Computed values

Q: What does r2SCAN with HSE06 band edges give for As on the Cd site (As_Cd) in NaCdAs (space group Pnma, #62)?
A: The (+/0) thermodynamic transition level above the valence band edge is 0.23 eV and the donor ionization energy (+/0) is 0.00 eV.

Q: What does r2SCAN+rVV10 with HSE06 band edges give for Sn-site Al (Al_Sn) in Cd2Sn2SbP3 (space group C2, #5)?
A: The acceptor ionization energy (0/-) is 0.03 eV and the (0/-) thermodynamic transition level below the conduction band edge is 0.78 eV.

Task: estimate the DD-RSH-CAM result for Ba-site K (K_Ba) in BaZnAsF (space group P4/nmm, #129).
Answer: acceptor ionization energy (0/-) 0.04 eV and (0/-) thermodynamic transition level below the conduction band edge 1.42 eV

Task: estimate the r2SCAN with HSE06 band edges result for the N vacancy (V_N) in Zn2Sn2As3N (space group C2, #5) (remark: further charges may be stable).
Answer: (+/0) thermodynamic transition level above the valence band edge 0.28 eV and donor ionization energy (+/0) 0.00 eV

Q: What does DD-RSH-CAM give for Sr-site Li (Li_Sr) in SrAl2Se4 (space group Cccm, #66) (remark: further charges may be stable)?
A: The acceptor ionization energy (0/-) is 0.55 eV and the (0/-) thermodynamic transition level below the conduction band edge is 4.22 eV.

Task: estimate the r²SCAN result for Ti on Si's site in amorphous Na2Si2O5 (mean over sites) (remark: the same calculation in HSE06 failed its lab check; a learned potential made the glass).
Answer: (+/0) thermodynamic transition level above the valence band edge -0.31 eV, acceptor ionization energy (0/-) 3.89 eV and (-/2-) thermodynamic transition level above the valence band edge 4.59 eV

Task: estimate the DD-RSH-CAM result for Tl-site Pb (Pb_Tl) in Rb3Tl2I5 (space group C2/m, #12).
Answer: (2-/3-) thermodynamic transition level above the valence band edge 4.76 eV and (2-/3-) thermodynamic transition level below the conduction band edge 0.04 eV

Q: What does DD-RSH-CAM give for S on P's site in pseudocubic Si3P4 (space group P-43m) (remark: further charges may be stable)?
A: The (+/0) thermodynamic transition level above the valence band edge is 0.88 eV and the donor ionization energy (+/0) is 0.04 eV.

Task: estimate the HSE06 result for a native N interstitial (N_i) in BeCN2 (space group I-4m2, #119).
Answer: (2-/3-) thermodynamic transition level above the valence band edge 3.95 eV and (2-/3-) thermodynamic transition level below the conduction band edge 1.06 eV

Q: What does DD-RSH-CAM give for vanadium-site Mo (Mo_V) in calcium metavanadate (CaV2O6) (space group C2/m, #12)?
A: The (+/0) thermodynamic transition level above the valence band edge is 4.42 eV and the donor ionization energy (+/0) is 1.99 eV.

Q: What does DD-RSH-CAM give for interstitial H in Ga3AlP4 (space group P-43m)?
A: The (+/-) thermodynamic transition level above the valence band edge is 1.39 eV and the (+/-) thermodynamic transition level below the conduction band edge is 0.99 eV.

Q: What does r2SCAN with HSE06 band edges give for F on S's site in FeAsS (space group P21/c)?
A: The (+/0) thermodynamic transition level above the valence band edge is 0.47 eV, the donor ionization energy (+/0) is 0.81 eV, the acceptor ionization energy (0/-) is 1.27 eV and the (0/-) thermodynamic transition level below the conduction band edge is 0.01 eV.

Task: estimate the DD-RSH-CAM result for Hf-site Nb (Nb_Hf) in Ba2HfSe2S2 (space group I4/mmm, #139) (remark: further charges may be stable).
Answer: (+/0) thermodynamic transition level above the valence band edge 1.06 eV and donor ionization energy (+/0) 0.68 eV

Q: What does HSE06 give for Ga-site Mg (Mg_Ga) in In7GaP8 (space group F-43m, #216)?
A: The acceptor ionization energy (0/-) is 0.05 eV and the (0/-) thermodynamic transition level below the conduction band edge is 1.36 eV.

Task: estimate the HSE06 result for the Mg vacancy (V_Mg) in BaMgO2 (space group Cmcm, #63).
Answer: (-/2-) thermodynamic transition level above the valence band edge 1.15 eV and (-/2-) thermodynamic transition level below the conduction band edge 3.53 eV

Q: What does r2SCAN with HSE06 band edges give for O-site N (N_O) in calcium scandate (CaSc2O4) (space group Fd-3m, #227) (remark: further charges may be stable)?
A: The (2+/0) thermodynamic transition level above the valence band edge is 1.37 eV, the (2+/0) thermodynamic transition level below the conduction band edge is 4.20 eV, the acceptor ionization energy (0/-) is 2.19 eV and the (0/-) thermodynamic transition level below the conduction band edge is 3.38 eV.

Q: What does HSE06 give for a Li interstitial defect (Li_i) in scandium(III) sulfide (Sc2S3) (space group P-1, #2)?
A: The (+/0) thermodynamic transition level above the valence band edge is 2.19 eV and the donor ionization energy (+/0) is 0.04 eV.

Task: estimate the PBE0 result for the vacancy-F pair (V_O–F_O) in magnesium oxide (MgO) (space group Fm-3m, #225).
Answer: (3+/2+) thermodynamic transition level above the valence band edge 2.54 eV and (2+/+) thermodynamic transition level above the valence band edge 3.67 eV

Q: What does HSE06 give for S-site Cl (Cl_S) in Bi3In4S10 (space group P-1, #2) (2i position, fractional coordinates 0.38, 0.46, 0.67) (remark: further charges may be stable)?
A: The (+/0) thermodynamic transition level above the valence band edge is 1.58 eV and the donor ionization energy (+/0) is 0.00 eV.

Task: estimate the r²SCAN result for the Ta-F pair (Ta_Hf–F_O) in HZO (HfZrO4) (space group Pc, #7) (atomically ordered alloy).
Answer: (2+/+) thermodynamic transition level above the valence band edge 3.74 eV and (+/2-) thermodynamic transition level above the valence band edge 4.07 eV

Task: estimate the HSE06 result for S-site F (F_S) in defect chalcopyrite zinc thiogallate (space group I-4, #82).
Answer: (+/-) thermodynamic transition level above the valence band edge 2.46 eV and (+/-) thermodynamic transition level below the conduction band edge 1.08 eV

Task: estimate the r2SCAN with HSE06 band edges result for Ru on In's site in bixbyite In2O3 (space group Ia-3) (site 8a at 0 0 0) (remark: further charges may be stable).
Answer: (2+/+) thermodynamic transition level above the valence band edge 1.66 eV and (2+/+) thermodynamic transition level below the conduction band edge 0.94 eV

Task: estimate the HSE06 result for interstitial N in Mg2TaN3 (space group C2/m).
Answer: (2+/+) thermodynamic transition level above the valence band edge 0.65 eV, (2+/+) thermodynamic transition level below the conduction band edge 1.48 eV, (+/-) thermodynamic transition level above the valence band edge 1.28 eV and (+/-) thermodynamic transition level below the conduction band edge 0.85 eV

Task: estimate the HSE06 result for Bi on the Lu site (Bi_Lu) in LuBiO3 (space group Pnma, #62) (remark: further charges may be stable).
Answer: (2+/0) thermodynamic transition level above the valence band edge 0.77 eV and (2+/0) thermodynamic transition level below the conduction band edge 3.19 eV

Q: What does r2SCAN+rVV10 with HSE06 band edges give for a Mn interstitial defect (Mn_i) in rhombohedral germanium telluride (remark: further charges may be stable)?
A: The (2+/+) thermodynamic transition level above the valence band edge is 0.32 eV and the (2+/+) thermodynamic transition level below the conduction band edge is 0.40 eV.

Q: What does r2SCAN+rVV10 with HSE06 band edges give for Cd-site Sm (Sm_Cd) in chalcopyrite cadmium tin phosphide (space group I-42d, #122) (remark: further charges may be stable; 4f levels left out)?
A: The (+/0) thermodynamic transition level above the valence band edge is 1.19 eV and the donor ionization energy (+/0) is 0.01 eV.

Q: What does DD-RSH-CAM give for Ge-site Al (Al_Ge) in GeSi7 (space group P-43m, #215)?
A: The acceptor ionization energy (0/-) is 0.05 eV and the (0/-) thermodynamic transition level below the conduction band edge is 0.89 eV.

Q: What does r2SCAN with HSE06 band edges give for O-site N (N_O) in AgBi3O2(PO4)2 (space group P1, #1) (Wyckoff position 1a (0.21, 0.51, 0.73)) (remark: further charges may be stable)?
A: The acceptor ionization energy (0/-) is 1.22 eV and the (0/-) thermodynamic transition level below the conduction band edge is 2.51 eV.

Q: What does DD-RSH-CAM give for Zr-site Ru (Ru_Zr) in monoclinic zirconium dioxide?
A: The (3-/4-) thermodynamic transition level above the valence band edge is 5.82 eV and the (3-/4-) thermodynamic transition level below the conduction band edge is 0.45 eV.

Task: estimate the HSE06 result for Cr on Al's site in Ba2Al2O5 (space group Imma) (remark: The perfect crystal gains by a distortion that a defect or a carrier set off in another calculation, so it is probably unstable at 0 K, and these numbers are for the undistorted form).
Answer: (-/2-) thermodynamic transition level above the valence band edge 3.39 eV and (-/2-) thermodynamic transition level below the conduction band edge 0.77 eV

Q: What does PBE0 give for the Li-Al pair (Li_Ga–Al_Ga) in beta-gallium(III) oxide?
A: The (+/0) thermodynamic transition level above the valence band edge is 1.51 eV, the acceptor ionization energy (0/-) is 1.72 eV and the (-/2-) thermodynamic transition level above the valence band edge is 1.96 eV.

Task: estimate the r2SCAN with HSE06 band edges result for Ca on the Zr site (Ca_Zr) in orthorhombic perovskite calcium zirconate (remark: further charges may be stable).
Answer: (2+/-) thermodynamic transition level above the valence band edge 0.90 eV, (2+/-) thermodynamic transition level below the conduction band edge 4.75 eV, (-/2-) thermodynamic transition level above the valence band edge 1.31 eV and (-/2-) thermodynamic transition level below the conduction band edge 4.33 eV